Calculated properties

Compound	Space group	Theory	Result
Ga6Ca	Pm-3m, #221	MACE-MPA-0 (machine-learned potential)	unit cell volume (Z = 1) 214.6 Å³
C18H13Cl2NO3	P-1, #2	r2SCAN+rVV10	volume of the unit cell (Z = 2) 762.9 Å³; volume per atom 10.31 Å³
GaZnTlBr4	P2_1/m, #11	r2SCAN+rVV10	cell volume V 429.5 Å³; number of formula units Z 2
NiCo2Fe	Pmm2, #25	DFT (PBEsol)	unit cell volume (Z = 1) 42.15 Å³
NbTi3N4	Pm-3m, #221	DFT (r2SCAN)	volume of the unit cell 78.67 Å³; number of atoms in the cell 8
Hf2SnSrO6	P4/mmm, #123	DFT (PBEsol)	unit cell volume 139.2 Å³; number of atoms in the cell 10; volume per atom 13.92 Å³
Al2AgNi	P4/mmm, #123	DFT (r2SCAN)	volume of the unit cell 55.64 Å³; number of formula units Z 1; volume per atom 13.91 Å³
Bi2Se3 (bismuth triselenide)	Pnnm, #58	r2SCAN+rVV10	cell volume V 570.4 Å³; number of formula units Z 4; volume per atom 28.52 Å³
Zr2HfN4	Pnma, #62	DFT (r2SCAN)	conventional cell volume (Z = 4) 346.4 Å³
KSbB2O6	R-3, #148	DFT (r2SCAN)	volume of the unit cell (hexagonal axes) 377.4 Å³; number of atoms in the cell 30; volume per atom 12.58 Å³
SnPb2SeTe2	P-3m1, #164	PET-OMat-S (machine-learned potential)	unit cell volume (Z = 1) 196.7 Å³
HfTaC2	P4/mmm	DFT (PBEsol)	unit-cell volume (Z = 1) 46.07 Å³; volume per atom 11.52 Å³
MgSeS	Cm	hybrid DFT (HSE06)	conventional cell volume 135.5 Å³; number of formula units Z 2
Ag3Y2CsTe5	Cmcm, #63	DFT (r2SCAN)	volume of the unit cell 1396 Å³; number of formula units Z 4
ZnTe	Pmmn	r2SCAN+rVV10	conventional cell volume 359.5 Å³; number of atoms in the cell 12
Zr6NbRh2	C2/m	DFT (r2SCAN)	volume of the unit cell (Z = 2) 359.6 Å³
Pd4PtZnSe	P4/mmm	DFT (r2SCAN)	cell volume V (7 atoms) 110.0 Å³
AuFe4Ti5	P4/mmm, #123	DFT (PBEsol)	unit cell volume (10 atoms) 132.3 Å³
Zn4AgAuCu	P2/m, #10	PET-OMat-S (machine-learned potential)	volume of the conventional unit cell (Z = 2) 226.3 Å³; volume per atom 16.16 Å³
U6CoO14	R3, #146	r2SCAN+U	unit cell volume (hexagonal axes, Z = 3) 814.6 Å³
AlAg2	C2/c, #15	EAM (force field)	cell volume V 203.8 Å³; number of formula units Z 4; volume per atom 16.98 Å³
Cs2S2 (dicesium disulfide)	Immm, #71	DFT (r2SCAN)	conventional cell volume 344.5 Å³; number of formula units Z 2
PbTiO3 (lead titanium oxide)	P4mm, #99	DFT (PBEsol)	volume of the unit cell 62.66 Å³; number of atoms in the cell 5
TiZr4ScSi4	P4/m, #83	MS1	cell volume V (Z = 1) 182.9 Å³